{"compound": "orthorhombic PuRuAsH2", "space_group": "Cmcm", "system": "99Ru Mössbauer spectroscopy", "method": "r2SCAN", "Ru isomer shift relative to Ru metal [mm/s]": -0.53, "quadrupole coupling eQV_zz at the Ru site [mm/s]": 0.76, "electric field gradient Vzz at Ru [×10²¹ V/m²]": 9.75, "asymmetry parameter η of the Ru EFG tensor": 0.97}
{"compound": "chopinite Mg3(PO4)2", "space_group": "P21/c", "system": "electrons", "method": "HSE06 with spin–orbit coupling", "Seebeck coefficient at room temperature and a carrier concentration of 1e+18 cm⁻³ [uV/K]": -395, "Seebeck coefficient at room temperature and a carrier concentration of 1e+19 cm⁻³ [uV/K]": -205, "Seebeck coefficient at room temperature and a carrier concentration of 1e+20 cm⁻³ [uV/K]": -64}
{"compound": "tetragonal LaFeCoC2", "space_group": "I-4m2", "method": "r2SCAN", "Fermi-level density of states [per eV per atom]": 0.38}
{"compound": "monoclinic TaW3S2Se6", "space_group": "Pm", "method": "HSE06", "N(E) within ~0.4 eV of EF [states/eV per atom]": 0.183}
{"compound": "rhombohedral Ba3Pd2Ag", "space_group": "R-3c", "method": "r2SCAN", "Fermi-level density of states [per eV per atom]": 0.61}
{"compound": "tetragonal Au8Zn5Ga", "space_group": "I-4", "method": "r2SCAN", "lightness (L*)": 94, "CIELAB a*": 0.00, "CIE 1976 b* coordinate": 3, "CIELAB chroma C*": 3}
{"compound": "cubic NaAg3TiS4", "space_group": "P-43m", "method": "r2SCAN", "lowest ω_opt(Γ) (< 0 if imaginary) [cm^-1]": 34.45, "average high-frequency dielectric constant": 5.011, "polarization-averaged long-wavelength refractive index": 2.239, "refractive index difference ne − no": 0.000}
{"compound": "cubic Cd3CoO4", "space_group": "Pm-3m", "method": "PET-OMat-S (machine-learned potential)", "remark": "not the ground state; doubtful: the cell and its end members may not have kept one structure", "mixing energy relative to CdO and CoO in the Fm-3m structure [meV atom⁻¹]": 88.67}
{"compound": "orthorhombic Zr2AlSi", "space_group": "Pmmn", "method": "r2SCAN", "Fermi-level density of states [per eV per atom]": 0.48}
{"compound": "triclinic K4GeSiSe6", "space_group": "P1", "method": "HSE06", "computed minimum direct energy gap [eV]": 2.87, "computed electronic band gap Eg with SOC included [eV]": 2.75}
{"compound": "orthorhombic La2AgAu3", "space_group": "Fmmm", "method": "r2SCAN", "Fermi-level density of states [per eV per atom]": 0.74}
{"compound": "orthorhombic PbP6N12H4", "space_group": "Fmm2", "method": "r2SCAN with spin–orbit coupling", "SOC-induced valence-band spin splitting [meV]": 0.00, "spin splitting ΔCB [meV]": 220}
{"compound": "orthorhombic Ca5SiO4(PO4)2", "space_group": "P212121", "experiment": "Ca5SiO4(PO4)2 (Pnma): optical gap 5.16 eV (powder, diffuse reflectance)", "method": "HSE06", "computed VBM–CBM gap [eV]": 6.63}
{"compound": "monoclinic Na3Ca2PuO6", "space_group": "C2/m", "method": "r2SCAN+U", "mean net atomic charge of Na from Bader analysis [e]": 0.87, "mean net atomic charge of Ca from Bader analysis [e]": 1.54, "mean net atomic charge of Pu from Bader analysis [e]": 2.49, "mean net atomic charge of O from Bader analysis [e]": -1.36}
{"compound": "Cu3RuO6", "space_group": "R-3", "method": "r2SCAN", "C11 [GPa]": 268, "C12 [GPa]": 132, "C13 [GPa]": 127, "C33 [GPa]": 247, "C44 [GPa]": 77.7, "C14 [GPa]": -2.6}
{"compound": "tetragonal Ti2VZnN", "space_group": "P4/mmm", "method": "r2SCAN", "reflectance dip wavelength [nm]": 400, "reflectance at the dip [%]": 46}
{"compound": "orthorhombic BaCrN2", "space_group": "Cmce", "method": "mBJ", "computed offset of the smallest direct gap above Eg from the modified Becke–Johnson (mBJ) potential [eV]": 0.00}
{"compound": "rhombohedral CsNa2CeI6", "space_group": "R3", "method": "r2SCAN+U shifted to the HSE06 gap", "photon energy hν at the 1 per micron onset of direct absorption [eV]": 4.65, "computed blueshift of the absorption onset from the bandgap [eV]": 0.46, "photon energy hν at the 10 per micron onset of direct absorption [eV]": 5.56, "direct-transition absorption coefficient α(589 nm) [per μm]": 0.00, "ideal PCE at 0.5 μm absorber thickness (direct transitions only) [%]": 0.0}
{"compound": "tetragonal Ag2MgGeS4", "space_group": "I-42m", "method": "ensemble Monte Carlo (on r2SCAN's valleys corrected by HSE06)", "maximum electron drift velocity [10⁷ cm/s]": 1.50, "electron ⟨v⟩ over the first 50 nm travelled at F = 100 kV/cm [10⁷ cm/s]": 1.74, "electron drift velocity at 100 kV/cm [10⁷ cm/s]": 1.45}
{"compound": "monoclinic Ni3Pd13Te2", "space_group": "C2/m", "system": "double counting: fixed, bands: r2scan, kelvin: 600", "method": "r2SCAN+DMFT at 600 K with a fixed double counting", "magnetic-ion contribution to the states at the poorer edge of the DMFT gap (0 if there is no gap or a wide band sets it) [%]": 0.00}
{"compound": "monoclinic C34H18O2", "space_group": "C2", "method": "r2SCAN+rVV10", "electron band mass [m_0]": 9.20}
{"compound": "ZrRh", "space_group": "Cmcm", "method": "r2SCAN with the coupling to phonons", "Sommerfeld constant from r2SCAN with any spin-orbit coupling correction included [mJ/(mol K²)]": 4.98}
{"compound": "triclinic CsNa2WBr8", "space_group": "P-1", "method": "r2SCAN+U+rVV10", "magnetic moment [μ_B/atom]": 0.08}
{"compound": "monoclinic CaNb2O(P4O13)(P2O7)", "space_group": "C2/m", "method": "r2SCAN", "mh* along b [m_0]": 1.6, "hole eff. mass (6° from bc-plane normal) [m_0]": 29}
{"compound": "trigonal W3MoS3Se5", "space_group": "P3m1", "system": "pressurized to 4.5 GPa", "method": "rVV10", "lowest ω_opt(Γ) (< 0 if imaginary) [cm^-1]": 22.78}
{"compound": "tetragonal K2RbPS4", "space_group": "I-42m", "method": "PBEsol", "lowest ω_opt(Γ) (< 0 if imaginary) [cm^-1]": 37.90, "average high-frequency dielectric constant": 3.322, "polarization-averaged long-wavelength refractive index": 1.823, "refractive index difference ne − no": -0.009}
{"compound": "hexagonal Ti4GaC2Se", "space_group": "P-6m2", "method": "rev-vdW-DF2", "N(E) within ~0.4 eV of EF [states/eV per atom]": 0.349}
{"compound": "HfTa3Ga4Sb4", "space_group": "I4mm", "method": "HSE06", "heat of formation [eV/atom]": -0.26}
{"compound": "skutterudite SrRu4Sb12", "method": "r2SCAN", "avg. on-site spring constant k of Sr [N/m]": 36, "avg. on-site spring constant k of Ru [N/m]": 198, "avg. on-site spring constant k of Sb [N/m]": 132}
{"compound": "orthorhombic Ti4ZnGa3(001) slab", "space_group": "Fmmm", "system": "top layer 2 Ti, then 2 Ga", "method": "r2SCAN", "work function Φ [eV]": 3.36}
{"compound": "La2Ag4Zn3Al", "space_group": "P-4m2", "method": "r2SCAN", "lightness (L*)": 85, "CIELAB a*": -2, "CIE 1976 b* coordinate": 5, "CIELAB chroma C*": 5}
{"compound": "GeSi7C8", "space_group": "C2", "method": "r2SCAN", "density [g/cc]": 3.60, "energy above the lowest-energy combination of other phases [meV atom⁻¹]": 48, "atomisation energy per atom [eV/atom]": 6.31}